Simulation summary

Within r2SCAN with HSE06 band edges, interstitial Y in YF3 (P-3c1) (in the growth that favours it most) is found to have a ΔH_f (E_F = E_VBM + E_g/2) of -1.53 eV.